Calculated properties

NbSn$_{2}$ in #70, (010) surface, top layer Sn, then Nb$_{2}$Sn$_{2}$ by r²SCAN -> Δz of surface Sn (positive away from the slab center) -0.26 Å